Computed values

formula	symmetry	functional	result
tetragonal Sc2CrIr5B2	P4/mbm, no. 127	r2SCAN meta-GGA	nearest neighbours (Ir–B) 2.19 Å; nearest neighbours (Cr–Ir) 2.63 Å; nearest neighbours (Sc–B) 2.66 Å
CoGa4	Im-3m	r2SCAN meta-GGA	nearest neighbours (Co–Ga) 2.38 Å